Computed values

We ran r2SCAN on Nb3RuPt2 (Pmma) and found that its computed band gap with SOC is 0.00 eV.

We ran HSE06 on YCuMg14O16 (P4/mmm) and found that its computed band gap with SOC is 2.18 eV.

We ran r2SCAN+U on Nb$_9$WO$_{25}$ (C2) and found that its computed band gap with SOC is 0.00 eV.

We ran r2SCAN on K$_3$Na$_2$IrO$_6$ (C2/m) and found that its computed band gap with SOC is 0.00 eV.

When Ba2Hg3Sn (Cm) is calculated with r2SCAN, the computed band gap with SOC is 0.00 eV.

We ran HSE06 on Y6SnSe5 (C2/m) and found that its computed band gap with SOC is 0.00 eV.

We ran HSE06 on PtIn2Bi2Se2 (C2/m) and found that its computed band gap with SOC is 0.00 eV.

When Hf$_2$V$_3$Mo (R$\bar{3}$m) is calculated with r2SCAN, the computed band gap with SOC is 0.00 eV.

When a chemically disordered alloy of AgGa$_x$In$_{1-x}$O$_2$ (x = 0.633) (R$\bar{3}$m) is calculated with HSE06, the computed band gap with SOC is 1.81 eV, the computed minimum of E$_c$(k) − E$_v$(k) over the k-points evaluated is 2.99 eV and the computed bowing constant of the band gap is 0.26 eV.

When FePt$_{12}$In$_3$ (P4/mmm) is calculated with r2SCAN, the computed band gap with SOC is 0.00 eV.

When ScSbTe (I4/mmm) is calculated with HSE06, the computed band gap with SOC is 0.00 eV.

We ran r2SCAN on Sc5As4Te (Immm) and found that its computed band gap with SOC is 0.00 eV.

We ran r2SCAN on Na$_3$Ca$_2$TeO$_6$ (C2/m) and found that its computed band gap with SOC is 0.00 eV.

When ScZr$_2$Ir (Immm) is calculated with r2SCAN, the computed band gap with SOC is 0.00 eV.

We ran HSE06 on CsCdBi (P4/nmm) and found that its computed band gap with SOC is 0.00 eV.

We ran HSE06 on a chemically disordered alloy of Pb$_x$Ca$_{1-x}$S (x = 0.745) (Fm$\bar{3}$m) and found that its computed band gap with SOC is 1.22 eV.

We ran r2SCAN on KPt$_4$B$_4$ (I4/m) and found that its computed band gap with SOC is 0.00 eV.

When a random alloy of Ba3V1.8Nb0.2O8 (R-3m) is calculated with HSE06, the computed band gap with SOC is 5.40 eV, the computed direct gap E$_g$^dir is 5.62 eV and the computed bowing constant of the band gap is 0.98 eV.

When Mg$_3$Ru$_2$IrSn$_3$ (P$\bar{6}$2m) is calculated with r2SCAN, the computed band gap with SOC is 0.00 eV.

We ran HSE06+D3 on Sn$_8$Si(SCN)$_7$NSF$_8$ (Cm) and found that its computed band gap with SOC is 2.49 eV, its mass density is 3.37 g cm⁻³ and its energy relative to competing phases is 386 meV per atom.

We ran HSE06 on a chemically disordered alloy of InAs$_{1-x}$Sb$_x$ (x = 0.756) (F$\bar{4}$3m) and found that its computed band gap with SOC is 0.06 eV and its computed bowing constant of the band gap is 0.63 eV.

We ran HSE06 on TeSeBr (Cmcm) and found that its computed band gap with SOC is 0.00 eV.

We ran HSE06 on a chemically disordered alloy of Sn$_x$S$_{1-x}$O$_2$ (x = 0.738) (P4$_2$/mnm) (remark: The cell didn't keep the structure that is given, since its atoms lie 0.29 Å (rms) from their sites, so its values are those of a distorted form; Its mixing energy is beyond any such alloy's, so the calculation probably failed) and found that its computed band gap with SOC is 2.27 eV.

We ran r2SCAN on L12 Pt3Zn (Pm-3m) and found that its computed band gap with SOC is 0.00 eV.